DFT results

formula	space group	theory	result
monoclinic Au2Pd3Mn2	C2/m, No. 12	r2SCAN + spin-orbit coupling	orbital moments (spins along b, Au) 0.006 μB
orthorhombic PtPd2V2	Cmmm, No. 65	r2SCAN + spin-orbit coupling	orbital moments (spins along c, V) 0.003 μB